YP<sub>5</sub>O<sub>14</sub> [C2/c] by r²SCAN => vibrational contribution to the free energy at 50 K 101 meV/atom, vibrational contribution to the free energy at 100 K 100 meV/atom, vibrational contribution to the free energy at 200 K 93 meV/atom, vibrational contribution to the free energy at 298 K 80 meV/atom, vibrational contribution to the free energy at 600 K 10 meV/atom, vibrational contribution to the free energy at 1000 K -132 meV/atom
U<sub>3</sub>AgRb<sub>2</sub>Se<sub>8</sub> [Cm] by r²SCAN+rVV10 => magnitude of the U spin magnetic moment with spin-orbit coupling 1.65 μB, total spin mag. moment incl. SO coupling 4.70 μB per formula unit
(100)-oriented Ag<sub>3</sub>AsS<sub>4</sub> surface [Pmn2<sub>1</sub>], t<sub>film</sub> = 15.5 Å by GGA-PBEsol => surface energy γ 0.32 J/m²
Cu<sub>3</sub>LaS<sub>3</sub> [P-31m], temperature: 300 K by r²SCAN => phononic part of the thermal conductivity for heat flow along the crystallographic a axis 1.6 W m⁻¹ K⁻¹, b-axis lattice thermal conductivity 1.6 W m⁻¹ K⁻¹, lattice thermal conductivity along the c axis 1.4 W m⁻¹ K⁻¹
GaInMgY [Pmmm] by r²SCAN => ε<sub>1</sub> at 633 nm -11, ε″(633 nm) 33
W<sub>5</sub>Nb<sub>2</sub> [R-3m], (0001) plane strained biaxially by +0.5% by HSE => mean atomic volume 16.4 Å3/atom
ZrSnO<sub>3</sub> [Amm2] by r²SCAN => average electron effective mass 0.37 m₀
SnGeSe<sub>4</sub> [P-42c], 119Sn Mössbauer parameters by r²SCAN+rVV10 => Sn Mössbauer shift δ (w.r.t. CaSnO<sub>3</sub> or SnO<sub>2</sub>) 1.62 mm/s, quadrupolar splitting for Sn -0.32 mm/s, electric field gradient V<sub>zz</sub> at Sn 3.85 ×10²¹ V/m², asymmetry parameter of the electric field gradient at Sn 0.00
Si<sub>38</sub>C<sub>40</sub>N<sub>22</sub> glass (at.%, mass density 2.234 g cm⁻³) by r²SCAN+rVV10 (remark: a learned potential made the glass; this method failed its lab check; its conductivities tend to be low) => thermal conductivity at 600 K from Allen-Feldman theory 1.18 W m⁻¹ K⁻¹
SnRa<sub>2</sub> [Fm-3m] by r²SCAN with spin–orbit coupling => VB spin splitting 0.00 meV, linear-in-k valence-band spin-splitting parameter 0.00 eV Å, spin-orbit-induced spin splitting in the conduction band 0.00 meV, conduction-band spin-splitting coefficient α 0.00 eV Å
SnRh<sub>3</sub>Mn<sub>2</sub> [Cmmm] by r²SCAN => ρλ along the worst axis 29.3 ×10⁻¹⁶ Ω m², transport spin polarisation 27 %
Ag<sub>2</sub>KAsO<sub>4</sub> [I-42m] by HSE => calculated bandgap 1.75 eV
Zn2SiO4 [I-42d], Nd on Zn's site, in the growth that favours it most by r²SCAN with HSE06 band edges => defect formation energy ΔH<sub>D</sub>,q (q = +1, E<sub>F</sub> = E<sub>V</sub>) -1.73 eV, defect formation energy ΔH<sub>D</sub>,q (q = 0, E<sub>F</sub> = E<sub>V</sub>) 2.94 eV, defect formation energy ΔH<sub>D</sub>,q (q = -1, E<sub>F</sub> = E<sub>V</sub>) 8.19 eV
Ir<sub>3</sub>VTi<sub>4</sub> [Pmmm] by r²SCAN => ε<sub>2</sub> at 3 eV excluding the intraband (Drude) term 19, ε<sub>2</sub> at 5 eV excluding the intraband (Drude) term 14
TaIrSr<sub>2</sub>O<sub>6</sub> [C2/m] by r²SCAN => highest LO frequency of the IR-active modes 766 cm⁻¹
Ti<sub>2</sub>CuLa<sub>2</sub>O<sub>8</sub> [Cmmm] by HSE => net magnetic moment μ 0.00 Bohr magnetons per atom